- NiAu3O6 in R-3m: r2SCAN+U magnetization M 0.10 μ_B/atom
- Rb2MgCrF6 in I4/mmm: r2SCAN+U magnetization M 0.40 μ_B/atom
- CrPt5 in Pm, lattice fixed to that of CrAu5: HSE06 (remark: doubtful: this method may have relaxed the cell to another structure than the given one) magnetization M 0.09 μ_B/atom
- TaCo2Au in P4/mmm: r2SCAN magnetization M 0.00 μ_B/atom
- Ni5Cu in P4/mmm: r2SCAN magnetization M 0.57 μ_B/atom
- V3S5 in P1: r2SCAN magnetization M 0.00 μ_B/atom
- tetradymite-type Sb2Te2Se: r2SCAN+D4 magnetization M 0.00 μ_B/atom
- TlCo(SO4)2 in C2/m: r2SCAN+U magnetization M 0.00 μ_B/atom
- NaPu(CO3)2 in Pmc2_1: r2SCAN+U magnetization M 0.00 μ_B/atom
- Cs2LiVI6 in C2/m: r2SCAN+U+rVV10 magnetization M 0.00 μ_B/atom
- MgSO4 in Pnma: r2SCAN magnetization M 0.00 μ_B/atom
- In4Sb3P in Pmm2: HSE06 magnetization M 0.00 μ_B/atom
- bismuth metasilicate in Cmc2_1: HSE06 magnetization M 0.00 μ_B/atom
- FeB12S11O54 in P1: r2SCAN+rVV10 (remark: the magnetic order is undecided) magnetization M 0.03 μ_B/atom
- MnFe3N4 in P-4m2: r2SCAN magnetization M 0.11 μ_B/atom
- ErTlSe2 in R-3m: PBEsol magnetization M 0.70 μ_B/atom